compound	symmetry	theory	result	lab value
V3S4	C2/m	r²SCAN	average linear thermal expansion coefficient at 300 K 10.6 ppm/K; average linear CTE (300–1000 K) 11.7 ppm/K; mean linear CTE at 300 K (full QHA) 11.0 ppm/K; electronic thermal expansion coefficient αel 0.1 ppm/K; average Gruneisen parameter at 300 K 1.17; thermal pressure coefficient at 300 K 2.6 MPa/K	-
Mg2NF	I41/amd	r²SCAN	average linear thermal expansion coefficient at 300 K 10.7 ppm/K; average linear CTE (300–1000 K) 12.8 ppm/K; mean linear CTE at 300 K (full QHA) 11.2 ppm/K; average Gruneisen parameter at 300 K 1.13; thermal pressure coefficient at 300 K 3.3 MPa/K; ΔVZP/V_static 1.09 % of volume	-
Ta2N	#162	r²SCAN	average linear thermal expansion coefficient at 300 K 5.1 ppm/K; average linear CTE (300–1000 K) 5.9 ppm/K; mean linear CTE at 300 K (full QHA) 5.2 ppm/K; average Gruneisen parameter at 300 K 1.75; thermal pressure coefficient at 300 K 4.5 MPa/K; ΔVZP/V_static 0.41 % of volume	Ta2N (P63/mmc): linear thermal expansion coefficient 5.2 10⁻⁶/K (293 to 1273 K, bulk material)
GeSi7O16	#152	r²SCAN	average linear thermal expansion coefficient at 300 K 7.0 ppm/K; average linear CTE (300–1000 K) 8.8 ppm/K; mean linear CTE at 300 K (full QHA) 7.1 ppm/K; average Gruneisen parameter at 300 K 0.43; thermal pressure coefficient at 300 K 0.83 MPa/K; ΔVZP/V_static 0.91 % of volume	-